First-principles data

InGa2AlAs4 in C2/m, No. 12 / MACE-MPA-0 (machine-learned potential) (remark: without LO-TO splitting) / highest optical phonon frequency at Γ 214 cm⁻¹
ordered Cd0.4Zn0.6S in R3m, No. 160 / r²SCAN (remark: without LO-TO splitting) / highest optical phonon frequency at Γ 341 cm⁻¹
alpha-iron disilicide / SevenNet-l3i5 (machine-learned potential) (remark: without LO-TO splitting) / highest optical phonon frequency at Γ 477 cm⁻¹
Ba5Cr5O14 in C2/m, No. 12 / r2SCAN+U (remark: has imaginary modes; without LO-TO splitting) / highest optical phonon frequency at Γ 821 cm⁻¹
SnSeS4 in P2/m, No. 10 / BEEF-vdW (remark: without LO-TO splitting) / highest optical phonon frequency at Γ 337 cm⁻¹
NiAuBi3 in P21/m, No. 11 / GGA-PBEsol (remark: without LO-TO splitting) / highest optical phonon frequency at Γ 213 cm⁻¹
PdSe2O5 in C2/c / r2SCAN+rVV10 (remark: without LO-TO splitting) / highest optical phonon frequency at Γ 827 cm⁻¹
MnFe3Te4 in Cm, No. 8 / r2SCAN+U (remark: without LO-TO splitting) / highest optical phonon frequency at Γ 219 cm⁻¹
TaRu2Ag in I-4m2, No. 119 / GGA-PBEsol (remark: without LO-TO splitting) / highest optical phonon frequency at Γ 228 cm⁻¹
Ag2AuIn in F-43m, No. 216 / GGA-PBEsol (remark: without LO-TO splitting) / highest optical phonon frequency at Γ 138 cm⁻¹
C2H3AuClN in P21/m, at 1 GPa / r2SCAN+D3(BJ) (remark: without LO-TO splitting) / highest optical phonon frequency at Γ 3123 cm⁻¹
Ti2GeSi2 in Immm / HSE (remark: without LO-TO splitting) / highest optical phonon frequency at Γ 471 cm⁻¹